At the r²SCAN+rVV10 level, ordered GaAs0.8P0.2 (I-4m2) shows a volume per atom of 22.0 Å3/atom.